DFT results

## Ba3LaSr4Zn2 (Amm2)
r2SCAN results
cell volume V: 924.4 Å³
number of formula units Z: 2
volume per atom: 46.22 Å³

## NaCl
PBE+D2 results
cell volume V (8 atoms): 181.1 Å³

## Tb$_{12}$CuAl$_{4}$ (Im$\bar{3}$m, cubic)
r2SCAN results
cell volume V: 914.3 Å³
number of atoms in the cell: 34
volume per atom: 26.89 Å³

## Sc$_{2}$RuAg (Fm$\bar{3}$m, cubic)
r2SCAN results
cell volume V (16 atoms): 285.1 Å³
volume per atom: 17.82 Å³

## zincblende BePo
HSE06 results
cell volume V: 198.9 Å³
number of formula units Z: 4

## Nb$_{2}$AuC (P6$_{3}$/mmc, hexagonal)
MACE-MPA-0 (machine-learned potential) results
cell volume V: 121.2 Å³
number of formula units Z: 2
volume per atom: 15.15 Å³

## TaNbP4 (Cm)
PET-OMat-S (machine-learned potential) results
cell volume V (12 atoms): 194.5 Å³
volume per atom: 16.21 Å³

## MgPb$_{4}$S$_{5}$ (R$\bar{3}$m, rhombohedral)
PBEsol results
cell volume V (hexagonal axes): 721.1 Å³
number of formula units Z: 3